Crystal  Symmetry  Functional  Remark  Result
Ag2Cr2AsS6  C2/m  r2SCAN  has imaginary modes  most imaginary phonon frequency -13 cm-1
K2BeI4  P21/m  r²SCAN+rVV10  has imaginary modes  most imaginary phonon frequency -16 cm-1; highest phonon frequency 448 cm-1; highest longitudinal phonon frequency at gamma 448 cm-1
BaLaMnSe3  Cmcm  r²SCAN+rVV10  has imaginary modes  most imaginary phonon frequency -26 cm-1; highest phonon frequency 226 cm-1
KZn4P3  R-3m  r2SCAN  has imaginary modes  most imaginary phonon frequency -16 cm-1; highest phonon frequency 350 cm-1; highest longitudinal phonon frequency at gamma 350 cm-1
Ca4Ir6O19  I23  r2SCAN  has imaginary modes  most imaginary phonon frequency -11 cm-1
Ba5Hf4S13  I4/mmm  r²SCAN+rVV10  has imaginary modes  most imaginary phonon frequency -88 cm-1; highest phonon frequency 473 cm-1
Cu3SnF8  C222  r2SCAN  has imaginary modes  most imaginary phonon frequency -106 cm-1
Ba(O2)3  C2/c  r2SCAN  has imaginary modes  most imaginary phonon frequency -19 cm-1
SrCaMnF6  P312  r²SCAN+U  has imaginary modes  most imaginary phonon frequency -49 cm-1; highest phonon frequency 463 cm-1; highest longitudinal phonon frequency at gamma 463 cm-1
BiMn2O2(AsO4)  Pnma  r²SCAN+U  has imaginary modes  most imaginary phonon frequency -37 cm-1; highest phonon frequency 900 cm-1
SrNiO3  P63mc  r²SCAN+U  has imaginary modes  most imaginary phonon frequency -38 cm-1; highest phonon frequency 692 cm-1; highest longitudinal phonon frequency at gamma 686 cm-1